DFT results

* C4H15N5O5S in P-1, no. 2: r²SCAN+rVV10 effective mass of holes at 20° to the b-axis 11 m₀, hole effective mass at 22° from the normal to the bc plane 15 m₀, m* of holes at 19° from the c-axis 44 m₀
* Cu3Mg3S4Te2 in P3m1, no. 156, at 4 GPa: PET-OMat-S (machine-learned potential) (remark: without LO-TO splitting) highest Γ-point phonon frequency 420 1/cm
* Pt5PdHf2 in Pbam, no. 55: DFT-r2SCAN unscreened Drude ħω_p 2.38 eV, lowest plasmon energy ħω_pl 22.72 eV, interband threshold energy E_ib 0.85 eV, solar absorptance of an opaque sample 45 %, visible light transmittance of a 10 nm film 12 %, width of the hyperbolic region 0.00 eV
* Na2Ba6Nb2O17P2 in P-3m1, no. 164: DFT-r2SCAN E_f -3.05 eV atom⁻¹